DFT results

film of hexagonal WSe2(0001) on zinc-blende BeTe(110); r2SCAN+rVV10; W_sep: 0.22 J/m^2; shortest film–substrate distance: 3.66 Å; interfacial dipole: 0.08 eV
film of orthorhombic Ba5Sb4(001) on cubic BaS(100); r2SCAN+rVV10; W_sep: 0.502 J/m^2; shortest film–substrate distance: 3.11 Å; interfacial dipole: -0.241 eV
film of orthorhombic Hf3AlN(001) on tetragonal CuGaTe2(103); r2SCAN+rVV10 (remark: this method failed a lab check: work of separation); W_sep: 2.06 J/m^2
film of hcp Lu(0001) on cubic NiAl(111); r2SCAN+rVV10; W_sep: 3.83 J/m^2; shortest film–substrate distance: 2.44 Å; Φ(Lu) − Φ(NiAl): -0.85 eV
interface between Re(0001) and Nb2C(0001) (anti-CdI2 type); r2SCAN+rVV10; W_sep: 5.50 J/m^2; Wad (capped at 2γ_metal): 5.50 J/m^2; equilibrium contact angle: 44.5 deg; interface spacing: 2.37 Å
film of orthorhombic Ca3GeO(121) on cubic Ge(110), fit 2; r2SCAN+rVV10; W_sep: 1.71 J/m^2; shortest film–substrate distance: 2.34 Å
film of α-ThSiO4(100) on cubic CdTe(110); r2SCAN+rVV10; W_sep: 0.804 J/m^2; shortest film–substrate distance: 2.26 Å; interfacial dipole: -0.432 eV
film of trigonal MgI2(0001) on rhombohedral RbHoSe2(11-20), fit 2; r2SCAN+rVV10; W_sep: 0.204 J/m^2; shortest film–substrate distance: 3.52 Å; interfacial dipole: -0.0709 eV
interface between Sn(100) and MoC(10−10) (tungsten carbide type); r2SCAN+rVV10; W_sep: 2.13 J/m^2; Wad (capped at 2γ_metal): 1.19 J/m^2; equilibrium contact angle: 0 deg; interface spacing: 2.12 Å
film of half-Heusler NdPdBi(100) on cubic BaSnO3(100); r2SCAN+rVV10; W_sep: 1.47 J/m^2; shortest film–substrate distance: 2.21 Å; interfacial dipole: -0.0609 eV
film of tetragonal Ba2Nb5O9(001) on rhombohedral Ni3Se2(10-11); r2SCAN+rVV10; W_sep: 1.22 J/m^2; shortest film–substrate distance: 3.35 Å; Φ(Ba2Nb5O9) − Φ(Ni3Se2): -2.63 eV
film of monoclinic HfZrO4(001) [ferroelectric hafnia (100)] on ferroelectric orthorhombic HfO2(100); r2SCAN+rVV10; W_sep: 3.89 J/m^2; shortest film–substrate distance: 2.13 Å; interfacial dipole: 0.01 eV
interface between Cu(111) and Na2O(111) (antifluorite type); r2SCAN+rVV10 (remark: this method failed a lab check: a work of adhesion's change between two substrates); W_sep: 0.590 J/m^2; Wad (capped at 2γ_metal): 0.588 J/m^2; equilibrium contact angle: 133 deg
film of tetragonal SnO2(100) on tetragonal Sr2TiO4(001); r2SCAN+rVV10; W_sep: 0.932 J/m^2; shortest film–substrate distance: 1.95 Å; interfacial dipole: 2.35 eV
film of cubic PbS(110) on tetragonal ZnGeAs2(101); r2SCAN+rVV10; W_sep: 0.658 J/m^2; shortest film–substrate distance: 2.29 Å; interfacial dipole: -0.460 eV
film of cubic AlP(110) on cubic TlBr(110); r2SCAN+rVV10; W_sep: 0.856 J/m^2; shortest film–substrate distance: 2.49 Å; interfacial dipole: 1.21 eV